{"formula": "Mo5 Ta1 (101̄0)", "sg": "P3̄m1", "case": "film 15.5 angstroms in thickness", "xc": "MS0", "remark": "doubtful", "density of states within about 0.2 eV of the Fermi energy [states/eV per atom]": 0.656}